Simulation summary

Formula & Space group & System & Theory & Remark & Result \\
\hline
Ge4 O9 Pb1 & C2, No. 5 & electrons & HSE06+SOC & - & S (900 K, doping 1e+18 cm⁻³) -756 uV/K; S (900 K, doping 1e+19 cm⁻³) -558 uV/K; S (900 K, doping 1e+20 cm⁻³) -359 uV/K; S (900 K, doping 1e+21 cm⁻³) -161 uV/K \\
H2 O2 P1 Rb1 & Pnma, No. 62 & holes & HSE06+SOC & The holes are so heavy that they may hop rather than move in bands, which the calculation assumes & S (900 K, doping 1e+18 cm⁻³) 821 uV/K; S (900 K, doping 1e+19 cm⁻³) 622 uV/K; S (900 K, doping 1e+20 cm⁻³) 423 uV/K; S (900 K, doping 1e+21 cm⁻³) 221 uV/K \\
Ag1 F5 Ti1 & Immm, No. 71 & electrons & r2SCAN+SOC & - & S (900 K, doping 1e+18 cm⁻³) -825 uV/K; S (900 K, doping 1e+19 cm⁻³) -627 uV/K; S (900 K, doping 1e+20 cm⁻³) -429 uV/K; S (900 K, doping 1e+21 cm⁻³) -236 uV/K \\
Ba1 In2 O4 & P2_1/m, No. 11 & electrons & HSE06+SOC & - & S (900 K, doping 1e+18 cm⁻³) -498 uV/K; S (900 K, doping 1e+19 cm⁻³) -302 uV/K; S (900 K, doping 1e+20 cm⁻³) -128 uV/K \\
Th3P4-type Th3Sb4 & - & electrons & HSE06+SOC & - & S (900 K, doping 1e+18 cm⁻³) 12 uV/K; S (900 K, doping 1e+19 cm⁻³) -1 uV/K; S (900 K, doping 1e+20 cm⁻³) -91 uV/K; S (900 K, doping 1e+21 cm⁻³) -93 uV/K \\
C3H4AgN3 & Pna2_1, No. 33 & holes & r2SCAN+SOC & - & S (900 K, doping 1e+18 cm⁻³) 797 uV/K; S (900 K, doping 1e+19 cm⁻³) 599 uV/K; S (900 K, doping 1e+20 cm⁻³) 400 uV/K; S (900 K, doping 1e+21 cm⁻³) 201 uV/K \\
Sb2Se3 & C2/m & holes & HSE06+SOC & - & S (900 K, doping 1e+19 cm⁻³) 470 uV/K; S (900 K, doping 1e+20 cm⁻³) 302 uV/K; S (900 K, doping 1e+21 cm⁻³) 138 uV/K \\
NbRhSn & F-43m & holes & r2SCAN+SOC & The undoped crystal's own electrons and holes change the coefficient by 10 μV/K or more up to 10¹⁹ per cm³ at 900 K, and the second set's often at heavier doping and lower temperature too. Those values hang on the gap, and on giving electrons and holes the same relaxation time. HSE06 gives these bands a gap of 1.28 eV & S (900 K, doping 1e+18 cm⁻³) 80 uV/K; S (900 K, doping 1e+19 cm⁻³) 591 uV/K; S (900 K, doping 1e+20 cm⁻³) 430 uV/K; S (900 K, doping 1e+21 cm⁻³) 250 uV/K \\
CaCl2·6H2O & P321, No. 150 & holes & HSE06+SOC & - & S (900 K, doping 1e+18 cm⁻³) 791 uV/K; S (900 K, doping 1e+19 cm⁻³) 593 uV/K; S (900 K, doping 1e+20 cm⁻³) 394 uV/K; S (900 K, doping 1e+21 cm⁻³) 194 uV/K \\
As1 Ba1 Cu1 & P-6m2, No. 187 & holes & HSE06+SOC & - & S (900 K, doping 1e+18 cm⁻³) 203 uV/K; S (900 K, doping 1e+19 cm⁻³) 266 uV/K; S (900 K, doping 1e+20 cm⁻³) 180 uV/K \\
gamma-Cu3SbS3 & - & electrons & r2SCAN+SOC & The undoped crystal's own electrons and holes change the coefficient by 10 μV/K or more up to 10¹⁸ per cm³ at 900 K, and the second set's often at heavier doping and lower temperature too. Those values hang on the gap, and on giving electrons and holes the same relaxation time. r2SCAN usually makes a gap too narrow. HSE06 gives these bands a gap of 1.93 eV & S (900 K, doping 1e+18 cm⁻³) -666 uV/K; S (900 K, doping 1e+19 cm⁻³) -531 uV/K; S (900 K, doping 1e+20 cm⁻³) -334 uV/K; S (900 K, doping 1e+21 cm⁻³) -143 uV/K \\
S1 Se1 & C2, No. 5 & electrons & r2SCAN+SOC & - & S (900 K, doping 1e+18 cm⁻³) -758 uV/K; S (900 K, doping 1e+19 cm⁻³) -560 uV/K; S (900 K, doping 1e+20 cm⁻³) -364 uV/K; S (900 K, doping 1e+21 cm⁻³) -180 uV/K \\
Ca2 O6 Pt1 Sn1 & P2_1/c, No. 14 & electrons & HSE06+SOC & - & S (900 K, doping 1e+18 cm⁻³) -735 uV/K; S (900 K, doping 1e+19 cm⁻³) -537 uV/K; S (900 K, doping 1e+20 cm⁻³) -340 uV/K; S (900 K, doping 1e+21 cm⁻³) -154 uV/K \\
F2 Na1 O2 V1 & P2_1, No. 4 & electrons & HSE06+SOC & - & S (900 K, doping 1e+18 cm⁻³) -829 uV/K; S (900 K, doping 1e+19 cm⁻³) -631 uV/K; S (900 K, doping 1e+20 cm⁻³) -432 uV/K; S (900 K, doping 1e+21 cm⁻³) -230 uV/K \\
TlAlCl4 & Pnma & electrons & r2SCAN+SOC & - & S (900 K, doping 1e+18 cm⁻³) -754 uV/K; S (900 K, doping 1e+19 cm⁻³) -556 uV/K; S (900 K, doping 1e+20 cm⁻³) -357 uV/K; S (900 K, doping 1e+21 cm⁻³) -151 uV/K \\
Mo1 N1 Ta1 & P4/nmm, No. 129 & holes & r2SCAN+SOC & The undoped crystal's own electrons and holes change the coefficient by 10 μV/K or more up to 10²¹ per cm³ at 300 K, up to 10²¹ at 600 K and up to 10²¹ at 900 K, and the second set's often at heavier doping and lower temperature too. Those values hang on the overlap, and on giving electrons and holes the same relaxation time. r2SCAN can close a real gap. HSE06 gives these bands no gap & S (900 K, doping 1e+18 cm⁻³) 7 uV/K; S (900 K, doping 1e+19 cm⁻³) 7 uV/K; S (900 K, doping 1e+20 cm⁻³) 6 uV/K; S (900 K, doping 1e+21 cm⁻³) 4 uV/K \\
C6H3CsN2O6 & P-1, No. 2 & holes & HSE06+SOC & The holes are so heavy that they may hop rather than move in bands, which the calculation assumes & S (900 K, doping 1e+18 cm⁻³) 751 uV/K; S (900 K, doping 1e+19 cm⁻³) 553 uV/K; S (900 K, doping 1e+20 cm⁻³) 354 uV/K; S (900 K, doping 1e+21 cm⁻³) 152 uV/K \\
In1 Sb1 Te2 & R3m, No. 160 & holes & r2SCAN+SOC & The undoped crystal's own electrons and holes change the coefficient by 10 μV/K or more up to 10²⁰ per cm³ at 300 K, up to 10²⁰ at 600 K and up to 10²⁰ at 900 K, and the second set's often at heavier doping and lower temperature too. Those values hang on the overlap, and on giving electrons and holes the same relaxation time. r2SCAN can close a real gap. HSE06 gives these bands no gap & S (900 K, doping 1e+20 cm⁻³) 50 uV/K; S (900 K, doping 1e+21 cm⁻³) 83 uV/K \\
NaCl-type YAs & - & electrons & r2SCAN+SOC & The undoped crystal's own electrons and holes change the coefficient by 10 μV/K or more up to 10²⁰ per cm³ at 300 K, up to 10²⁰ at 600 K and up to 10²¹ at 900 K, and the second set's often at heavier doping and lower temperature too. Those values hang on the overlap, and on giving electrons and holes the same relaxation time. r2SCAN can close a real gap. HSE06 gives these bands no gap & S (900 K, doping 1e+18 cm⁻³) -23 uV/K; S (900 K, doping 1e+19 cm⁻³) -23 uV/K; S (900 K, doping 1e+20 cm⁻³) -28 uV/K; S (900 K, doping 1e+21 cm⁻³) -43 uV/K \\
O7 Tl4 V2 & P-3m1, No. 164 & electrons & r2SCAN+SOC & - & S (900 K, doping 1e+18 cm⁻³) -687 uV/K; S (900 K, doping 1e+19 cm⁻³) -489 uV/K; S (900 K, doping 1e+20 cm⁻³) -293 uV/K; S (900 K, doping 1e+21 cm⁻³) -120 uV/K \\
Au3 Sb4 Y3 & I-43d, No. 220 & electrons & HSE06+SOC & - & S (900 K, doping 1e+18 cm⁻³) -474 uV/K; S (900 K, doping 1e+19 cm⁻³) -415 uV/K; S (900 K, doping 1e+20 cm⁻³) -235 uV/K; S (900 K, doping 1e+21 cm⁻³) -81 uV/K \\
In2TeO6 & P321 & electrons & HSE06+SOC & - & S (900 K, doping 1e+18 cm⁻³) -460 uV/K; S (900 K, doping 1e+19 cm⁻³) -266 uV/K; S (900 K, doping 1e+20 cm⁻³) -102 uV/K \\
AgAl3As2Se2 & P-4m2 & electrons & r2SCAN+SOC & - & S (900 K, doping 1e+18 cm⁻³) -529 uV/K; S (900 K, doping 1e+19 cm⁻³) -341 uV/K; S (900 K, doping 1e+20 cm⁻³) -198 uV/K; S (900 K, doping 1e+21 cm⁻³) -105 uV/K \\
PON & Cc & electrons & HSE06+SOC & - & S (900 K, doping 1e+18 cm⁻³) -656 uV/K; S (900 K, doping 1e+19 cm⁻³) -458 uV/K; S (900 K, doping 1e+20 cm⁻³) -266 uV/K; S (900 K, doping 1e+21 cm⁻³) -114 uV/K \\